First-principles data

When orthorhombic Li4PdCd (space group Cmcm, orthorhombic) is calculated with r²SCAN, the interband ε2 (0.5 eV) is 48, the interband ε2 (0.75 eV) is 25, the interband ε2 (1 eV) is 25, the interband ε2 (1.25 eV) is 13, the interband ε2 (1.5 eV) is 8.2 and the interband ε2 (2 eV) is 4.8. We ran r²SCAN on Mg2Rh3Ge (space group P-3m1) and found that its energy of formation is -0.7 eV per atom. When trigonal CaBi2O6 (space group P-31m, trigonal) (at 600 K) is calculated with r²SCAN, the median speed (heat carriers along the best direction) is 2.1 km/s and the median lifetime (heat carriers along the best direction) is 5.9 ps. When Ta2PdPtGe2 (space group Pmc21) is calculated with MACE-MPA-0 (machine-learned potential), the energy of formation is -0.4 eV per atom. When triclinic CoCrPaO6 (space group P-1, triclinic) is calculated with r2SCAN+U, the magnetisation is 0.42 T. We ran r²SCAN on H-phase Ti2CS and found that its density is 4.66 g/cm³, its energy above competing phases is -56 meV/atom, its cohesive energy is 6.40 eV/atom and its states at Fermi level is 0.24 per eV per atom. In the lab, it shows a density of 4.62 g/cm³ (theoretical density from lattice parameters). When a (10-1)-oriented monoclinic PdSnAs surface (space group P21/c, monoclinic) is calculated with r²SCAN, the surface energy is 0.8 J/m². We ran r2SCAN shifted to the HSE06 gap on NaAmPO4 (space group P3m1) and found that its calculated onset above band gap is 1.62 eV, its onset of direct absorption at 10 per μm is 3.75 eV, its direct absorption at 589 nm is 0.41 per μm and its efficiency of an ideal solar cell 0.5 μm thick by direct absorption is 8.4 %. When rhombohedral TlMg4Mn6O15 (space group R32, rhombohedral) is calculated with HSE, the calculated band gap is 2.3 eV. When YNiAl (space group P-62m) is calculated with r2SCAN+rVV10, the volume is 18 Å³ per atom. When orthorhombic S (space group Cmme, orthorhombic) (at 4 GPa) is calculated with HSE06+D3, the lowest optical phonon at the zone centre (negative if imaginary) is 90.71 cm⁻¹. When amorphous germanium-antimony-sulfur (25 at.% Ge, 18 at.% Sb and 57 at.% S) is calculated with r2SCAN+rVV10 (remark: a learned potential made the glass; this method failed its lab check; its conductivities tend to be low), the Allen-Feldman thermal conductivity at 300 K is 0.187 W/(m K) and the thermal diffusivity at 300 K is 0.133 mm²/s. We ran r²SCAN on Co5Ni3 (space group Cmmm) and found that its calculated band gap is 0.0 eV. When FeC6N2H4Br2 (space group Pmc21) is calculated with r2SCAN+rVV10, the hole mass (along b) is 16 m_e, the hole mass (along c) is 37 m_e and the hole mass (along a) is 38 m_e. We ran MS2 on cubic TiAl3Co4 (space group Im-3m, cubic) and found that its density of states within about 0.4 eV of the Fermi level is 0.617 states/eV per atom. When orthorhombic K2BiF5 (space group Pnma, orthorhombic) is calculated with r²SCAN, the hole mass (along b) is 3.2 m_e, the hole mass (along c) is 20 m_e and the hole mass (along a) is 24 m_e. We ran r²SCAN on rhombohedral CaMgAg2 (space group R-3m, rhombohedral) and found that its mean Bader charge (Ca) is 1.38 e, its mean Bader charge (Mg) is 1.38 e and its mean Bader charge (Ag) is -1.38 e. We ran r2SCAN+rVV10 on the (101) surface of C8H8DyNO9 (space group P-1) (ending in O over O and H, from the bulk band edges) (remark: 4f levels left out) and found that its surface ionization energy is 6.1 eV. We ran r2SCAN+rVV10 on chalcopyrite In0.5Ga0.5Sb and found that its density is 5.66 g/cm³, its energy above competing phases is 5 meV/atom and its cohesive energy is 3.02 eV/atom. When β-InSe is calculated with r2SCAN+rVV10, the lattice thermal conductivity along a at 300 K by the Boltzmann equation in r2SCAN is 12.07 W/(m K), the lattice thermal conductivity along b at 300 K by the Boltzmann equation in r2SCAN is 12.07 W/(m K), the lattice thermal conductivity along c at 300 K by the Boltzmann equation in r2SCAN is 1.61 W/(m K), the free path beyond which half of the heat is carried at 300 K by the Boltzmann equation in r2SCAN is 95.5 nm, the mean lattice thermal conductivity with one isotope of each element at 300 K by the Boltzmann equation in r2SCAN is 8.75 W/(m K) and the share of the heat-carrying phonons' scattering that is by four-phonon collisions at 300 K by the Boltzmann equation in r2SCAN is 16.8 %. Measurements on InSe (γ, R3m) find a thermal conductivity of 10.42 W/(m K) (in the basal plane) and a thermal conductivity of 1.74 W/(m K) (along c). We ran r²SCAN on tetragonal Y5PtIn4 (space group P4/mmm, tetragonal) and found that its log moment slope with log volume is -0.06 and its hydrostatic bulk modulus is 67.4 GPa. We ran r2SCAN+rVV10 on tetragonal Ba2MgS2Cl2 (space group I4/mmm, tetragonal) and found that its volume is 27 Å³ per atom. We ran HSE on monoclinic Fe3O2(PO4)2 (space group P21/c, monoclinic) and found that its calculated least direct gap is 2.11 eV. We ran r²SCAN on orthorhombic In4C (space group Pmma, orthorhombic) and found that its density is 6.68 g/cm³, its cohesive energy is 3.42 eV/atom and its states at Fermi level is 0.35 per eV per atom.